Computed values

Within AM05, Cu2Pt3Ba (space group P6/mmm) is found to have a conventional cell volume (6 atoms) of 105.3 Å³. Mg3LiRbO4 (space group Cm) was studied in LAK, where its conventional cell volume (Z = 2) equals 229.9 Å³. Al4NiPt2 (space group R-3m) was studied in PET-OMat-S (machine-learned potential), where its conventional cell volume (hexagonal axes) equals 315.7 Å³, its number of atoms in the cell equals 21 and its volume per atom equals 15.03 Å³. Within PET-OMat-S (machine-learned potential), Au2SrP (space group I-4m2) is found to have a conventional cell volume (Z = 2) of 188.2 Å³ and a volume per atom of 23.53 Å³.